{"formula": "Al5Ga3As4Sb4", "sg": "Pm, no. 6", "xc": "r2SCAN meta-GGA", "volume of the unit cell [Å³]": 416.9, "number of atoms in the cell": 16, "volume per atom [Å³]": 26.06}
{"formula": "stibnite (Sb2S3)", "sg": "Pnma", "xc": "r²SCAN+rVV10", "cell volume (Z = 4) [Å³]": 523.0}
{"formula": "Mg3InGaO6", "sg": "R3m, no. 160", "xc": "MACE-MPA-0 (machine-learned potential)", "cell volume (hexagonal axes, 33 atoms) [Å³]": 402.7}
{"formula": "Y3Ge2", "sg": "R-3m, no. 166", "xc": "HSE06+D3(BJ)", "unit-cell volume (hexagonal axes) [Å³]": 427.5, "number of formula units Z": 3, "volume per atom [Å³]": 28.50}
{"formula": "LiMnAu4Zn2", "sg": "P4/mmm", "xc": "GGA-PBEsol", "remark": "not the ground state", "cell volume V (Z = 1) [Å³]": 120.9}
{"formula": "YMnSiN", "sg": "P4/nmm, no. 129", "xc": "MACE-MPA-0 (machine-learned potential)", "unit cell volume [Å³]": 111.6, "number of formula units Z": 2}
{"formula": "NaPd2AlO6", "sg": "Cm, no. 8", "xc": "r²SCAN+rVV10", "unit-cell volume (20 atoms) [Å³]": 253.6}
{"formula": "Y4B5C4", "sg": "Immm, no. 71", "xc": "r2SCAN meta-GGA", "cell volume [Å³]": 324.7, "number of atoms in the cell": 26}
{"formula": "LaSnSbO6", "sg": "P-31c, no. 163", "xc": "MACE-MPA-0 (machine-learned potential)", "cell volume V (18 atoms) [Å³]": 262.9, "volume per atom [Å³]": 14.61}
{"formula": "SrPtSbAs", "sg": "P2_1/m, no. 11", "xc": "GGA-PBEsol", "unit cell volume [Å³]": 192.8, "number of formula units Z": 2}
{"formula": "L21 ScAu2In", "xc": "r2SCAN meta-GGA", "unit cell volume (16 atoms) [Å³]": 305.9, "volume per atom [Å³]": 19.12}
{"formula": "Re2SiC", "sg": "P6_3/mmc, no. 194", "xc": "r2SCAN meta-GGA", "unit cell volume [Å³]": 94.88, "number of formula units Z": 2}